Computed values

monoclinic Al$_{2}$ScYN$_{4}$ [C2/m], neutral yttrium on the scandium site, 32-atom cell, from the pure elements by SOGGA (remark: doubtful: it includes the strain energy of another functional's geometry) -> E$_{form}$ 0.92 eV